Pt₄Cu in I4/m / r2SCAN meta-GGA / density of states N(E) averaged over approximately E_F ± 0.2 eV 1.175 states/eV per atom
Mo₂GeN in P6₃/mmc / HSE03+SOC / mean atomic volume 12.5 Å³/atom
LuAuAl in P6̄2m / r2SCAN meta-GGA / small-sphere absorption in water over the 400–700 nm range 16 μm²/μm³ / small-sphere absorption in water over the 700–1350 nm range 4.8 μm²/μm³
Ge2TeS3 in C2, +1% uniaxial strain along [010], other dimensions held / DFT (PBEsol) / electron band mass 0.57 mₑ
In₄Sn₅Bi in P4/mmm / r2SCAN meta-GGA / unscreened Drude ħω_p 8.37 eV / minimum principal-axis bare plasma energy ħω_p,min 7.37 eV / first (lowest) plasmon energy 12.27 eV / negative of the ratio of the real to the imaginary part of the permittivity at 633 nm 1.4 / solar absorptivity of the opaque material 13 % / fraction of daylight transmitted by a 10-nm-thick film 12 %
La6SiP2Se3 in C2/m / r2SCAN+rVV10 / lanthanum 5d occupation number per atom 2.0 / lanthanum 4f occupation number per atom 0.2 / La 4f-band center vs. E_F (occupied states) -2.22 eV / silicon 3p occupation number per atom 3.0 / Si 3p-band center vs. E_F (occupied states) -1.26 eV / phosphorus 3p occupation number per atom 3.8
3R-MoSe₂, Mo interstitial / DD-RSH-CAM (remark: further charges may be stable) / (0/+1) level relative to the valence band maximum 1.15 eV / donor ionization energy (0/+1) 0.23 eV
Ca₂GeS₃ in Immm / r2SCAN meta-GGA / electron effective mass along the b axis 0.073 mₑ / m_e* along a 1.6 mₑ / electron mass parallel to the c-axis 9.1 mₑ
amorphous Si38Zn37B25 oxide / r2SCAN with HSE06's shift (remark: a learned potential made the glass) / theoretical Tauc gap 4.634 eV / refractive index (633 nm) 1.621
BaRuIrGe₂ in I4̄m2 / r2SCAN meta-GGA / phonon-limited in-plane resistivity ρ_ab at 300 K 34.66 μΩ cm / e-ph resistivity at 300 K (I ∥ c) 15.31 μΩ cm / dimensionless electron–phonon coupling λ_el-ph 0.257 / electronic MFP λ_e (T = 300 K) 9.399 nm
Y₆RhS₄ in Cmcm / r2SCAN meta-GGA / mean atomic volume 22.7 Å³/atom
Ni₄Zn in I4/m / r2SCAN meta-GGA / E_f -0.08 eV/atom
Ti₃RuO₈ in Immm / r2SCAN meta-GGA (remark: In frozen waves, with the same functional and other k-points, the mode nearest to the one at 33i cm⁻¹ lies at 15i, so that frequency is doubtful) / pressure dependence ∂ν_i/∂P of the highest-frequency vibration 5.1 cm-1/GPa / Gruneisen parameter of the highest phonon mode 1.54 / minimum mode Grüneisen parameter γ_min (ω ≥ 50 cm-1) -5.7 / K 241 GPa
Ra₂₄Ba₄In₂₄OSe₁₉ in Cm / r2SCAN+rVV10 / E_f -1.47 eV/atom
B₆C in R3̄m / r2SCAN meta-GGA / bare plasma frequency ω_pl 1.37 eV / square root of the mean-square Fermi velocity 2.46 ×10⁵ m/s / λ × ρ_0 75.8 ×10⁻¹⁶ Ω m² / lowest free-carrier plasma energy 1.24 eV / maximum plasma frequency 1.44 eV / product of resistivity and electron mean free path along the most favourable axis 75.1 ×10⁻¹⁶ Ω m²
LaAc₄S₅ in I4/m / r2SCAN+rVV10 / theoretical energy gap including spin-orbit interaction 0.00 eV